Calculated properties

crystal	space group	system	method	result	experiment
CsCrP2O7	P21/c	(110) face, top layer O, then CsO and Cs	r²SCAN+U	theoretical forbidden gap width at the crystal surface 2.38 eV	-
HfNH	F-43m	-	DFT (r2SCAN)	average Hf vibrational frequency ω_av 143 1/cm; average N vibrational frequency ω_av 520 1/cm; average H vibrational frequency ω_av 1188 1/cm	-
Nb3MoRu2	Cmmm	-	DFT (PBEsol)	resistivity ρ at 300 K 32.1 μΩ cm	-
BN1−xPx (x = 0.031)	F-43m	substitutionally disordered alloy	DFT (r2SCAN)	⟨d_NN(B–N)⟩ 1.57 Å; ⟨d_NN(B–P)⟩ 1.78 Å	-
CsNaSn2Sb2	P3m1	-	r²SCAN+rVV10	E_form -0.38 eV per atom	-
NaAg3Cl4	I-42m	-	r²SCAN + spin-orbit coupling	spin-splitting energy ΔE (VB) 0.00 meV; CB spin splitting 0.00 meV	-
Ba3AgSi2O8	C2/m	-	DFT (r2SCAN)	density-of-states mass of conduction electrons 4.2 m₀; effective DOS N_c (T = 300 K) 2.2e+20 cm⁻³; CB1–CB2 separation within the CBM spin channel 4.37 eV; hole effective mass m_p* 3.6 m₀; m*_DOS,h 3.7 m₀; N_V (300 K) 1.8e+20 cm⁻³	-
BaSnGeO5	C2/c	-	DFT (r2SCAN)	E_form -2.25 eV per atom	-
NbO2	C2	-	DFT (r2SCAN)	unscreened Drude plasma energy 1.97 eV; minimum unscreened ħω_p over polarizations 0.66 eV; lowest plasmon energy ħω_pl 1.64 eV; onset of interband transitions 0.47 eV; width of the transparent region above the plasmon frequency 0.00 eV; total solar absorptance of an opaque surface 71 %	-
InW3O9	P6mm	-	r²SCAN+U	average QTAIM charge of In 0.92 e; average QTAIM charge of W 3.18 e; average QTAIM charge of O -1.16 e	-
cubic double perovskite strontium aluminum niobate	-	-	DFT (PBEsol)	polycrystalline Poisson's ratio ν (Hill average) 0.242; isotropic aggregate V_P 7.734 km/s; transverse elastic wave velocity in the polycrystal 4.513 km/s; elastic Debye temperature θ_D 656.3 K	-
Cs2SeS	P21/c	-	hybrid DFT (HSE06)	theoretical direct band gap 2.93 eV; theoretical E_g (with SOC) 2.77 eV	-
antiperovskite Ca3SnO	-	+2.25% biaxial strain in the (110) plane, other dimensions held	hybrid DFT (HSE06)	mean nearest-neighbour (NN) spacing 2.641 Å; minimum first-shell distance around Sn 3.414 Å; longest Sn–X distance (X = first-shell neighbor) 3.490 Å	-
Sr3Ag7Zn2	R-3m	-	DFT (r2SCAN)	PDOS(E_F) of strontium 4d orbitals per eV per atom of Sr 0.92; PDOS(E_F) of silver 4d orbitals per eV per atom of Ag 0.063; PDOS(E_F) of zinc 3d orbitals per eV per atom of Zn 0.008	-
zinc-blende scandium nitride	-	-	HSE06+BSE	ground-state direct-exciton binding energy 0.437 eV; energy of the lowest optically active exciton 3.292 eV; index of refraction at 589 nm (excitons included) 2.642	ScN (Fm-3m): refractive index 2.46
MgZnSi2P4	I-4	at 600 K	DFT (r2SCAN)	percentage ratio of third-order to harmonic forces under classical thermal sampling 22; 4ph percentage of the scattering rate of heat-carrying modes 11; Wigner coherence term as a percentage of total κ_L 2	-
Ti6O	P-31c	-	DFT (r2SCAN)	average QTAIM charge of Ti 0.25 e; average QTAIM charge of O -1.50 e	-
UHSI	R3m	-	r²SCAN+rVV10	J_s 0.25 T	-
GaNbO4	P2/c	-	PBEsol+DMFT	largest long-lived d-shell local moment in the paramagnetic state 0.051 μB; largest instantaneous d-shell moment m_inst 1.350 μB	-
CsRb2MgF5	Immm	-	DFT (r2SCAN)	m_e* along c 0.56 m₀; electron effective mass along [010] 0.58 m₀; electron effective mass along [100] 0.60 m₀	-
C3H6ClN3O4	Cmc21	-	r²SCAN+rVV10	closest H–N contact distance 1.03 Å; closest C–H contact distance 1.09 Å; closest O–N contact distance 1.21 Å; closest C–N contact distance 1.51 Å; closest H–Cl contact distance 2.03 Å	-
I4/mmm OsAl2(001) on R-3m Ba3V2O8(01-12)	-	-	r²SCAN+rVV10	work of interfacial separation 1.13 J/m^2; shortest distance across the interface 1.82 Å; interfacial dipole 1.28 eV	-
RbNb3O6(TeO3)2	Pbcm	-	DFT (r2SCAN)	theoretical direct band gap 3.02 eV; theoretical E_g (with SOC) 2.94 eV	-
Zr2Se2BrCl	Pmm2	-	r²SCAN+rVV10	average volume per atom 24.9 Å³/atom	-
CaRhGa3	I4mm	-	DFT (r2SCAN)	hyperbolic bandwidth 0.00 eV; average imaginary part of the interband relative permittivity (800–2500 nm) 41	-
KPbScBr6	P-31c	-	r²SCAN+rVV10	average QTAIM charge of K 0.86 e; average QTAIM charge of Pb 1.22 e; average QTAIM charge of Sc 1.93 e; average QTAIM charge of Br -0.67 e	-
LiCuIn2S4	I-4	-	DFT (r2SCAN)	hull distance 4 meV/atom; cohesive energy per atom 3.64 eV per atom; calculated density 4.06 g/cm^3	-
MgZr2Pt9	P4/mmm	+2% biaxial strain in the (110) plane	EAM (force field)	strain energy per atom 3.036 meV/atom; average in-plane stress (tensile positive) 1.668 GPa	-
Sr2Au4ZnGe3	P-4m2	-	DFT (r2SCAN)	unscreened Drude plasma energy 4.86 eV; minimum unscreened ħω_p over polarizations 4.23 eV; lowest plasmon energy ħω_pl 12.63 eV; total solar absorptance of an opaque surface 39 %; luminous transmittance T_lum for a 10 nm thin film 25 %; hyperbolic bandwidth 0.00 eV	-
TiCuAs2	P4/nmm	-	DFT (r2SCAN)	interband imaginary permittivity ε″ at 3 eV 21; interband imaginary permittivity ε″ at 5 eV 9.7	-
Rb2Mn(SeO4)2·6H2O	P21/c	-	r²SCAN+U shifted to the HSE06 gap	refractive index (589 nm, nearly ⊥ bc plane) 1.55; b-axis refractive index at 589 nm 1.56; refractive index at 5° from [001] at a wavelength of 589 nm 1.56	-
Cr3Ga	Pm-3n	j: 0.73, double counting: fixed, bands: pbesol, kelvin: 600	PBEsol+DMFT at 600 K with J = 0.73 eV and a fixed double counting	smaller of the magnetic-ion shares of the valence and conduction band edge states in DMFT, taken as 0 when no gap exists or a wide band sets it 0.00 %	-